First-principles data

According to rev-vdW-DF2, AgCd (space group Pm-3m) (-2.4% uniaxial strain along [111]) has a density of states within about 0.2 eV of the Fermi energy of 0.246 states/eV per atom and an average Fermi velocity of 15.58 10⁵ m/s.